Al2CoY in Cmcm by HSE → lowest optical phonon frequency at Γ (imaginary shown as negative) 111.4 1/cm
Zr2InN in P63/mmc, -0.75% uniaxial strain along [0001] by PET-OMat-S (machine-learned potential) → lowest optical phonon frequency at Γ (imaginary shown as negative) 60.39 1/cm